First-principles data

According to HSE, Mg2Te3O8 (C2/c, no. 15) has a high-frequency dielectric constant ε∞ of 3.56, a refractive index of 1.89, a linear birefringence of 0.244, a reflectivity below the band gap of 0.094 and an electronic polarizability volume of 20.9 Å³ per formula unit.
At the HSE level, NaUO2(BO3) (Pbcm, no. 57) shows a high-frequency dielectric constant ε∞ of 3.06, a refractive index of 1.75, a linear birefringence of 0.162, a reflectivity below the band gap of 0.074 and an electronic polarizability volume of 10.4 Å³ per formula unit.